First-principles data

crystal; symmetry; theory; result
HfNiGe; #216; rSCAN; "cell volume V (12 atoms) 196.5 Å³; volume per atom 16.37 Å³"
InGa5B2As8; #160; DFT (r2SCAN); "cell volume (hexagonal axes) 1017 Å³; number of atoms in the cell 48"
Rb2AgVS4; #70; r2SCAN+rVV10; conventional cell volume (64 atoms) 1756 Å³
PbCdSnTe3; Cm; DFT-PBEsol; "unit cell volume 731.4 Å³; number of formula units Z 4"
In2AlGaO6; #146; MACE-MPA-0 (machine-learned potential); "conventional cell volume (hexagonal axes) 335.5 Å³; number of atoms in the cell 30"
YScMnNiIr; #57; DFT (r2SCAN); "unit cell volume 367.4 Å³; number of atoms in the cell 20; volume per atom 18.37 Å³"
Hf2Ti7; #38; PET-OMat-S (machine-learned potential); conventional cell volume (18 atoms) 329.9 Å³
Sr2Ti2Ir4Ga; C2/m; optB88-vdW; "unit-cell volume 386.1 Å³; number of formula units Z 2; volume per atom 21.45 Å³"
Cu2PtBr6; #148; r2SCAN+rVV10; "unit-cell volume (hexagonal axes) 667.4 Å³; number of atoms in the cell 27"
Mo2O3 (molybdenum sesquioxide); #167; DFT (r2SCAN); "unit cell volume (hexagonal axes) 313.5 Å³; number of atoms in the cell 30; volume per atom 10.45 Å³"
LaHfSbO6; #149; DFT-PBEsol; volume of the conventional unit cell (9 atoms) 128.6 Å³
OsTl2; #139; TM; "unit cell volume (6 atoms) 125.8 Å³; volume per atom 20.97 Å³"
Bi2SbAsO8; #4; r2SCAN+rVV10; "unit cell volume 295.2 Å³; number of atoms in the cell 24; volume per atom 12.30 Å³"
In6Te3SeS2; P1; HSE06+D3(BJ); "unit cell volume 323.3 Å³; number of formula units Z 1; volume per atom 26.94 Å³"
BaAl2HfO6; I-42m; DFT-PBEsol; "unit cell volume 213.7 Å³; number of atoms in the cell 20"
Rh4P4Se3S; #146; DFT (r2SCAN); "volume of the conventional unit cell (hexagonal axes) 581.4 Å³; number of atoms in the cell 36"